Simulation summary

Co2CuGe2 (Pmma) was studied in r²SCAN+DMFT at 600 K with a fixed double counting (remark: with mostly assumed scattering), where its electronic thermal conductivity κ_e in the paramagnetic state at 600 K from DMFT equals 38.5 W/(m K).